Task: estimate the DFT-r2SCAN result for CrFe2Pd6 [No. 69].
Answer: average Bader charge of Cr 0.93 e, average Bader charge of Fe 0.72 e and average Bader charge of Pd -0.39 e

Task: estimate the DFT-r2SCAN result for barium nitridoborate [No. 71].
Answer: average Bader charge of Ba 1.49 e, average Bader charge of B 2.04 e and average Bader charge of N -2.14 e